Simulation summary

hexagonal La(0001) deposited on YTaO4(001); r2SCAN+rVV10 with HSE06 band edges (remark: this method failed a lab check: a barrier's change between two metals on one substrate); Schottky barrier to the conduction band 0.625 eV; Schottky barrier to the valence band 5.01 eV
Si(111)–TaNi3 interface; r2SCAN with HSE06 band edges (remark: this method failed its lab check); Schottky barrier to the conduction band 0.48 eV; Schottky barrier to the valence band 0.64 eV
Nb3In on AlGaN2(0001); r2SCAN with HSE06 band edges (remark: this method failed its lab check); Schottky barrier to the conduction band 1.19 eV; Schottky barrier to the valence band 2.99 eV
InGaP2(001)–LaIr2 interface; r2SCAN with HSE06 band edges (remark: this method failed its lab check); Schottky barrier to the conduction band 0.75 eV; Schottky barrier to the valence band 0.99 eV